Computed values

Formula  Space group  Case  Method  Remark  Result
BaSO4  #62  H_{i} defect  r²SCAN with HSE06 band edges  -  transition level above valence band (+1/-1) 4.21 eV; transition level below conduction band (+1/-1) 3.91 eV
potassium lanthanum telluride (KLaTe2)  #166  F_{Te} defect  r²SCAN+rVV10 with HSE06 band edges  -  transition level above valence band (+1/0) 2.14 eV; transition level below conduction band (+1/0) 0.06 eV
lithium calcium yttrium bromide (LiCaYBr6)  #163  Br_{i} defect  r²SCAN+rVV10 with HSE06 band edges  -  transition level above valence band (0/-1) 2.06 eV; transition level below conduction band (0/-1) 3.15 eV
bromellite (BeO)  -  V_{Be} defect  HSE  -  transition level above valence band (+1/0) 1.19 eV; transition level below conduction band (+1/0) 8.38 eV; transition level above valence band (0/-1) 1.77 eV; transition level below conduction band (0/-1) 7.80 eV; transition level above valence band (-1/-2) 2.38 eV; transition level below conduction band (-1/-2) 7.19 eV
zinc gallium aluminum oxide (ZnGaAlO4)  #74  H_{i} defect  HSE  -  transition level above valence band (+1/-1) 4.38 eV; transition level below conduction band (+1/-1) 0.72 eV
anosovite-type Ta3N5  -  Fe_{Ta} defect, Wyck. 8f, x/a = 0, y/b = 0.13, z/c = 0.56  HSE  -  transition level above valence band (-2/-3) 2.11 eV; transition level below conduction band (-2/-3) 0.12 eV
zinc beryllium selenide (ZnBe3Se4)  #215  V_{Se} defect  DD-RSH-CAM  further charges may be stable  transition level above valence band (+2/0) 1.86 eV; transition level below conduction band (+2/0) 2.14 eV; transition level above valence band (0/-1) 3.38 eV; transition level below conduction band (0/-1) 0.61 eV; transition level above valence band (-1/-2) 3.71 eV; transition level below conduction band (-1/-2) 0.29 eV
ordered PbZr0.5Ti0.5O3  #160  Ni_{i} defect  HSE  further charges may be stable  transition level above valence band (+4/+3) 0.31 eV; transition level below conduction band (+4/+3) 3.58 eV; transition level above valence band (+3/+2) 0.98 eV; transition level below conduction band (+3/+2) 2.91 eV; transition level above valence band (+2/+1) 2.10 eV; transition level below conduction band (+2/+1) 1.79 eV